Crystal; Space group; System; Theory; Conduction-band deformation potential [eV]
Al2HgGeSb4; #121; temperature: 600, bands: hse06, carriers: electrons, doping: 19; strained cells' levels (r2SCAN, without spin-orbit coupling); 3.6
GaAg2BTe4; #82; -; strained cells' levels (r2SCAN, without spin-orbit coupling); 6.8
ordered Mg0.5Hg0.5Te; #160; -; strained cells' levels (r2SCAN, without spin-orbit coupling); 4.2